First-principles data

formula, space group, functional, remark, unit-cell volume [Å³], number of formula units Z
Ba3Fe2PbO9, P-3m1, HSE06, not the ground state, 199.1, 1